Formula & Symmetry & Functional & Result \\
\hline
Sr2GaSiAs & P21/m & PET-OMat-S (machine-learned potential) & volume of the conventional unit cell (Z = 2) 296.3 Å³; volume per atom 29.63 Å³ \\
WNb & P21/m & TPSS & volume of the conventional unit cell 67.01 Å³; number of atoms in the cell 4 \\
zinc-blende BP & F-43m & TPSS & volume of the conventional unit cell (Z = 4) 93.88 Å³ \\
BaAg23ZnNi7F48 & P-1 & r2SCAN+U & volume of the conventional unit cell 1093 Å³; number of atoms in the cell 80 \\